Task: estimate the HSE06 hybrid DFT result for Sr3CaIrO6 in R-3c (remark: doubtful: the cell's symmetry or starting geometry may have kept it from a lower structure).
Answer: computed maximum bandgap in the neighbourhood of the Fermi energy 2.590 eV and computed E_gap (HOMO-LUMO) 0.997 eV

Q: What does DFT (PBEsol) give for Se_P (site 1 of 6) in monoclinic AsGa7P6 in No. 8 (substitution level 1/12) (remark: doubtful: it relaxed to a cell whose proportions differ from the given one's by over 8%)?
A: The computed maximum bandgap in the neighbourhood of the Fermi energy is 1.221 eV and the computed E_gap (HOMO-LUMO) is 0.000 eV.

Task: estimate the HSE06 hybrid DFT result for a neutral Li interstitial in RbKAgP in P21/m (32-atom cell).
Answer: computed maximum bandgap in the neighbourhood of the Fermi energy 1.706 eV and computed E_gap (HOMO-LUMO) 0.000 eV

Q: What does AM05 give for a neutral O vacancy (3-fold site) in Sr2Sc2O5 in C2/m (36-atom cell)?
A: The computed maximum bandgap in the neighbourhood of the Fermi energy is 2.228 eV and the computed E_gap (HOMO-LUMO) is 1.137 eV.

Task: estimate the r²SCAN+D4 result for rhombohedral AsCdNTh in No. 166.
Answer: computed maximum bandgap in the neighbourhood of the Fermi energy 0.804 eV and computed E_gap (HOMO-LUMO) 0.804 eV

Task: estimate the r²SCAN-L result for rhombohedral HfMgO6V2 in No. 146.
Answer: computed maximum bandgap in the neighbourhood of the Fermi energy 0.392 eV and computed E_gap (HOMO-LUMO) 0.000 eV

Q: What does HSE06 hybrid DFT give for neutral V_In (next to 1 S and 3 Te) in monoclinic Ga2In2STe5 in No. 8 (30-atom host supercell)?
A: The computed maximum bandgap in the neighbourhood of the Fermi energy is 0.834 eV and the computed E_gap (HOMO-LUMO) is 0.000 eV.

Task: estimate the HSE06 hybrid DFT result for tetragonal GdRbTe4 in No. 125.
Answer: computed maximum bandgap in the neighbourhood of the Fermi energy 0.745 eV, computed E_gap (HOMO-LUMO) 0.745 eV and highest spin moment of any atom 7.104 μ_B

Q: What does DD-r²SCANH give for a neutral Zn vacancy in SrZnC2N4 in P21/m (32-atom cell)?
A: The computed maximum bandgap in the neighbourhood of the Fermi energy is 3.349 eV, the total magnetization of the cell is 1.999 μ_B and the highest spin moment of any atom is 0.319 μ_B.

Task: estimate the DFT (PBEsol) result for neutral V_O (site 2 of 4) in monoclinic lithium indium tungstate in No. 15 (48-atom host supercell).
Answer: computed maximum bandgap in the neighbourhood of the Fermi energy 1.726 eV and computed E_gap (HOMO-LUMO) 1.726 eV

Task: estimate the HSE06+D3(BJ) result for neutral Pt_Hf (next to 6 S) in trigonal Hf2PtS4Se2 in No. 156 (36-atom host supercell).
Answer: computed maximum bandgap in the neighbourhood of the Fermi energy 0.901 eV and computed E_gap (HOMO-LUMO) 0.901 eV

Task: estimate the vdW-DF3-opt2 result for tetragonal silver lanthanum molybdate in No. 82.
Answer: computed maximum bandgap in the neighbourhood of the Fermi energy 2.507 eV and computed E_gap (HOMO-LUMO) 2.507 eV

Q: What does HSE06 hybrid DFT give for monoclinic Ge4S2SeTe in No. 9?
A: The computed maximum bandgap in the neighbourhood of the Fermi energy is 1.262 eV and the computed E_gap (HOMO-LUMO) is 1.262 eV.

Q: What does HSE06 hybrid DFT give for Ge5SSe3Te in R3m?
A: The computed maximum bandgap in the neighbourhood of the Fermi energy is 0.505 eV and the computed E_gap (HOMO-LUMO) is 0.505 eV.

Task: estimate the TASK result for tetragonal AsKNa2S4 in No. 121.
Answer: computed maximum bandgap in the neighbourhood of the Fermi energy 2.925 eV and computed E_gap (HOMO-LUMO) 2.925 eV

Task: estimate the HSE06 hybrid DFT result for tetragonal F2Mn2OSe2Sr2 in No. 139.
Answer: computed maximum bandgap in the neighbourhood of the Fermi energy 2.748 eV, computed E_gap (HOMO-LUMO) 2.748 eV and highest spin moment of any atom 4.242 μ_B